With DFT (r2SCAN), we obtain for V$_2$Mn$_2$Ga [Pm, No. 6] a volume of 14 Å³ per atom.

With DFT (r2SCAN), we obtain for BeGaAlSe4 [I-4] an energy of formation of -0.9 eV per atom.

With HSE06 + SOC, we obtain for holes in Ca2PdF6 [Cmce] (remark: The holes are so heavy that they may hop rather than move in bands, which the calculation assumes) a highest power factor over relaxation time (600 K) of 0.90 ×10¹⁰ W/(m K² s) and a highest power factor over relaxation time (900 K) of 0.61 ×10¹⁰ W/(m K² s).

Calculations on a zirconium carbide (100)/lithium nitride (10$\bar{1}$0) stack with r2SCAN+rVV10 yield a shortest distance across of 2.01 Å and an interface dipole of 2.36 eV.

With r2SCAN+rVV10, we obtain for ZnIn$_2$SeS$_3$ [P2/m, No. 10] an electron mass within layers of 0.18 m_e, an electron density of states mass of 0.18 m_e, an effective density of conduction states at 300 K of 2e+18 per cm³, a distance to the next conduction band of 0.25 eV, a hole mass of 0.63 m_e and a hole mass within layers of 0.44 m_e.

Calculations on Pd$_6$Au$_5$Ge [Immm, No. 71] with DFT (r2SCAN) yield a permittivity at 633 nm (ε1) of -8.4 and a permittivity at 633 nm (ε2) of 18.

Calculations on Mo$_2$NbRu$_2$Cu [P4mm, No. 99] with DFT (r2SCAN) yield a computed band gap of 0.0 eV.

With r2SCAN+rVV10, we obtain for a calcium selenide (100)/zinc aluminate (100) stack a shortest distance across of 2.16 Å and an interface dipole of -1.68 eV.

Calculations on Fe incorporated on the Zr sublattice (Fe$_{Zr}$) in cubic ZrOS with hybrid DFT (HSE06) yield a transition level above valence band (+2/-1) of 0.48 eV, a transition level below conduction band (+2/-1) of 3.06 eV, a transition level above valence band (-1/-2) of 1.90 eV and a transition level below conduction band (-1/-2) of 1.64 eV.

Calculations on Zr [P6$_3$/mmc, No. 194] with DFT (r2SCAN) yield an electrons per atom (filled shells, Zr 4d) of 3.1 and a band centre from the Fermi level (filled shells, Zr 4d) of -1.45 eV.

With r2SCAN+U, we obtain for Sc$_2$GaVO$_6$ [R3, No. 146] a hole mass (in the ab plane) of 19 m_e and a hole mass (along c) of 27 m_e.

Calculations on NiPd$_4$In [C2/m, No. 12] with DFT (r2SCAN) yield an elastic constant (C46) of -18.0 GPa.

With Meep, on r2SCAN+U with the gap of HSE06, we obtain for CrVO$_4$-III (gap: HSE06, wavelength: 193, period: 100, width: 30, height: 300) (remark: a lower bound) a wire-grid extinction ratio at 193 nm of 57.7 dB.

With DFT (r2SCAN), we obtain for vasilite (Pd$_{16}$S$_7$) a resistivity rise at 300 K of 0.36 % per K, a resistivity at 77 K of 36 μΩ cm, a resistivity of 8nm wire along best of three axes at 300 K of 240 μΩ cm, a current weighted mean free path at 300 K of 2.0 nm, a Drude lifetime at 300 K of 7.0 fs and an electronic thermal conductivity by Wiedemann Franz at 300 K of 3.8 W/(m K).

With DFT (r2SCAN), we obtain for Sc$_2$FePdC [P4/mmm, No. 123] a nearest neighbours (Fe–C) of 1.83 Å, a nearest neighbours (Sc–C) of 2.28 Å and a nearest neighbours (Sc–Pd) of 2.92 Å.

With DFT (r2SCAN), we obtain for La3IrAu [Cmcm] a plasma frequency of 2.76 eV, a rms Fermi velocity of 3.20 ×10⁵ m/s, a resistivity times mean free path of 22.5 ×10⁻¹⁶ Ω m², a lowest plasma frequency of 2.43 eV, a highest plasma frequency of 3.24 eV and a resistivity times mean free path along best axis of 16.8 ×10⁻¹⁶ Ω m².

With DFT (r2SCAN), we obtain for CaYIn$_6$ [P4/mmm, No. 123] a field gradient Vzz (Ca) of 0.33 ×10²¹ V/m², a field gradient's asymmetry (Ca) of 0.00, a quadrupole coupling size (Ca) of 0.330 MHz, a highest NQR line (Ca) of 0.071 MHz, a field gradient Vzz (Y) of -0.90 ×10²¹ V/m² and a field gradient's asymmetry (Y) of 0.00.

With r2SCAN+rVV10, we obtain for C$_{28}$H$_{26}$CuN$_4$O$_6$ [P$\bar{1}$, No. 2] a net moment of 0.0 μB per atom.

With WC, we obtain for VCu$_3$ [Pm$\bar{3}$m, No. 221] (remark: without LO-TO splitting) a top optical phonon of 265 cm⁻¹.

Calculations on C$_{10}$H$_8$Br$_2$HgN$_2$S$_2$ [C2/c, No. 15] with r2SCAN+rVV10 yield an elastic constant (C44) of 13.0 GPa, an elastic constant (C55) of 1.5 GPa, an elastic constant (C66) of 1.1 GPa, an elastic constant (C15) of 0.3 GPa, an elastic constant (C25) of -0.2 GPa and an elastic constant (C35) of -2.0 GPa.

Calculations on InBi2 [I4/mmm] with r2SCAN+rVV10 yield a nearest neighbours (Bi–Bi) of 3.11 Å and a nearest neighbours (In–Bi) of 3.22 Å.

With DFT (r2SCAN), we obtain for In2GaSn3 [C2/m] a states at the Fermi level of 0.45 per eV per atom.

With DFT (r2SCAN), we obtain for Cd4Se3S [P63mc] a volume of 28 Å³ per atom.

Calculations on LaRh$_6$GeSi$_3$ [P$\bar{6}$m2, No. 187] with DFT (r2SCAN) yield a quadrupole coupling size (Ge) of 11.2 MHz, a highest NQR line (Ge) of 1.87 MHz, a field gradient Vzz (Si) of 2.86 ×10²¹ V/m² and a field gradient's asymmetry (Si) of 0.25.